rhombohedral Rb5Fr3H8 (R-3m)
functional: DFT (r2SCAN)
Eg (r2SCAN, no SOC): 2.41 eV

rhombohedral Mo2PbTl2O8 (R-3m)
functional: DFT (r2SCAN)
Eg (r2SCAN, no SOC): 3.60 eV

triclinic C34H35N3O2 (P1)
functional: DFT (r2SCAN)
Eg (r2SCAN, no SOC): 3.30 eV

rhombohedral ordered K0.625Na0.375Br (R-3m)
functional: DFT (r2SCAN)
Eg (r2SCAN, no SOC): 5.01 eV

monoclinic MoCeBaN4 (P2_1/m)
functional: DFT (r2SCAN)
Eg (r2SCAN, no SOC): 1.32 eV

trigonal KCdZn2B2O6F (P-31c)
functional: DFT (r2SCAN)
Eg (r2SCAN, no SOC): 3.39 eV

AuInS2 (Ibam)
functional: DFT (r2SCAN)
Eg (r2SCAN, no SOC): 1.82 eV

Mg2Ga2S5 (P-3m1)
functional: DFT (r2SCAN)
Eg (r2SCAN, no SOC): 1.83 eV

triclinic C10H8O2 (P-1)
functional: DFT (r2SCAN)
Eg (r2SCAN, no SOC): 3.80 eV

triclinic Na2Nb4O19Se4 (P-1)
functional: DFT (r2SCAN)
Eg (r2SCAN, no SOC): 2.92 eV

monoclinic C4H11NO2 (P2_1/c)
functional: DFT (r2SCAN)
Eg (r2SCAN, no SOC): 5.83 eV

Zn(HSO4)2 (P21/c)
functional: DFT (r2SCAN)
Eg (r2SCAN, no SOC): 5.77 eV